First-principles data

compound	space group	system	theory	surface IP [eV]
CuInSSe	Cc	(010) surface, 12.1 Å film	PBE	5.03